Computed values

Formula; Symmetry; Method; Remark; Result
Ga4TeSe2S; P3m1, No. 156; PBE+D3(BJ); -; conventional cell volume (8 atoms) 200.5 Å³
Ga4NAs3; Amm2, No. 38; GFN1-xTB (tight binding); -; "unit cell volume 337.6 Å³; number of atoms in the cell 16"
Au5Zn3; P4/mmm; DFT (PBEsol); -; "volume of the conventional unit cell 126.0 Å³; number of atoms in the cell 8; volume per atom 15.75 Å³"
LaNdH6; R-3m, No. 166; PET-OMat-S (machine-learned potential); -; "unit cell volume (hexagonal axes) 249.3 Å³; number of atoms in the cell 24; volume per atom 10.39 Å³"
W3NbC3; Cm, No. 8; PET-OMat-S (machine-learned potential); -; "unit cell volume 163.4 Å³; number of formula units Z 2"
ordered In0.5Ga0.5N; P3m1, No. 156; PET-OMat-S+D3(BJ) (machine-learned potential); -; "conventional cell volume 54.43 Å³; number of atoms in the cell 4; volume per atom 13.61 Å³"
ZnMn2UO6; R3, No. 146; r²SCAN+U+rVV10; -; "unit cell volume (hexagonal axes) 361.2 Å³; number of atoms in the cell 30"
Hf3ZrCN3; Amm2, No. 38; PET-OMAD-S (machine-learned potential); -; "cell volume 187.0 Å³; number of formula units Z 2; volume per atom 11.69 Å³"
MgCuZn4O6; P3, No. 143; DFT (PBEsol); -; unit-cell volume (Z = 1) 141.6 Å³
L12 CrPd3; Pm-3m, No. 221; PET-OMat-S (machine-learned potential); not the ground state; cell volume (Z = 1) 59.24 Å³
Te2Se; P-3m1, No. 164; r²SCAN+rVV10; -; conventional cell volume (Z = 1) 84.96 Å³
Cd3SbO4(BO3); Pna21, No. 33; r2SCAN meta-GGA; -; "unit-cell volume (Z = 4) 660.5 Å³; volume per atom 13.76 Å³"
BeCd3S2Se2; R3m, No. 160; HSE06 hybrid DFT; -; volume of the unit cell (hexagonal axes, Z = 3) 468.5 Å³
C2H4N2S2; P21/c, No. 14; HSE06+D3; -; "unit cell volume 250.1 Å³; number of formula units Z 2"
LaNi4In; F-43m, No. 216; DFT (PBEsol); -; "unit cell volume (24 atoms) 355.8 Å³; volume per atom 14.82 Å³"
C14H8Se2; P21/c, No. 14; rVV10; -; volume of the unit cell (48 atoms) 550.2 Å³
ZnCd2Al3Bi3Te3; Cm; DFT (PBEsol); -; "volume of the conventional unit cell 765.2 Å³; number of formula units Z 2; volume per atom 31.88 Å³"
Sr2CoIrO6; C2/m, No. 12; r2SCAN meta-GGA; -; "unit cell volume (40 atoms) 482.0 Å³; volume per atom 12.05 Å³"
NbMoSi2N5; R3m, No. 160; r2SCAN meta-GGA; -; "conventional cell volume (hexagonal axes) 285.1 Å³; number of formula units Z 3"
Zn2PdNi; P4/mmm, No. 123; r2SCAN meta-GGA; -; "volume of the conventional unit cell 51.32 Å³; number of formula units Z 1"
La3FeSn; P4mm, No. 99; N12; -; "cell volume (Z = 1) 138.2 Å³; volume per atom 27.64 Å³"
Ga2AlAs3; P3m1; DFT (PBEsol); -; "unit cell volume (Z = 2) 272.6 Å³; volume per atom 22.72 Å³"
Bi7InTi16O44; P1; r²SCANh; -; "volume of the conventional unit cell 826.2 Å³; number of formula units Z 1; volume per atom 12.15 Å³"
YCmO4; R-3m, No. 166; r2SCAN meta-GGA; -; unit cell volume (hexagonal axes, 18 atoms) 231.7 Å³
MgLiCuSnS4; I-4, No. 82; DFT-LDA; -; "unit cell volume 324.6 Å³; number of atoms in the cell 16"
ZrGeTe4; Cmc21, No. 36; PET-OMat-S+D3(BJ) (machine-learned potential); -; unit cell volume (24 atoms) 677.5 Å³
LiPd2VO4; P4/nmm, No. 129; PBE+U; -; cell volume (Z = 2) 199.4 Å³
VTaGe; P-62m, No. 189; optPBE-vdW; -; unit-cell volume (Z = 3) 140.6 Å³
CaBi2S4; I-42d, No. 122; r²SCAN+rVV10; -; "conventional cell volume (Z = 4) 674.8 Å³; volume per atom 24.10 Å³"
PtAgBi2; P-3m1; r2SCAN meta-GGA; -; "unit cell volume 98.26 Å³; number of atoms in the cell 4"
LaTh2SbO4; P4/mmm, No. 123; r2SCAN meta-GGA; -; "unit-cell volume 151.8 Å³; number of atoms in the cell 8"
Li8TaNb7O24; R3, No. 146; r2SCAN meta-GGA; -; "volume of the conventional unit cell (hexagonal axes, 120 atoms) 1268 Å³; volume per atom 10.57 Å³"